* Ti$_3$Rh in Pm$\bar{3}$n: r2SCAN magnetization 0.080 T, P(E$_F$) -6 %
* Ge$_2$Sb$_2$Te$_5$(0001)/Au$_2$O$_3$(010), lattice match 2: r²SCAN+rVV10 with HSE06 band edges valence band step from Au$_2$O$_3$ to Ge$_2$Sb$_2$Te$_5$ 1.06 eV, conduction band step from Au$_2$O$_3$ to Ge$_2$Sb$_2$Te$_5$ -1.10 eV
* beta-silver metavanadate in Cm: r2SCAN calculated nonpolar reference bandgap 1.59 eV
* NbIn$_3$ in I4/mmm: r2SCAN DOS near E$_F$ (about ±0.2 eV) 0.172 states/eV per atom, Fermi-surface average of v$_F$ 3.096 10⁵ m/s
* HfSiO$_4$(110) contacted by Ag(100): r²SCAN+rVV10 with HSE06 band edges (remark: this method failed a lab check: a barrier's change between two metals on one substrate) electron barrier height 2.07 eV, hole barrier height 5.22 eV
* PrCuSn in P6$_3$/mmc: HSE06 Seebeck coefficient α at 300 K without doping -7 μV K⁻¹, Seebeck coefficient α at 600 K without doping -15 μV K⁻¹, Seebeck coefficient α at 900 K without doping -21 μV K⁻¹
* Cu$_2$BeSiS$_4$ in I$\bar{4}$2m: r²SCAN + spin-orbit coupling intrinsic conductivity per unit relaxation time (σ/τ) at T = 900 K 0.00013 ×10¹⁸ per Ω m s
* Ca$_2$Ag$_3$TaO$_6$ in C2/m: r2SCAN rms displacement of Ag along the a axis at 298 K 0.150 Å, u$_{rms}$(Ag) along b at 298 K 0.148 Å, root-mean-square displacement of silver along the c axis at 298 K 0.086 Å, rms displacement of Ca along the a axis at 298 K 0.076 Å, u$_{rms}$(Ca) along b at 298 K 0.076 Å, root-mean-square displacement of calcium along the c axis at 298 K 0.117 Å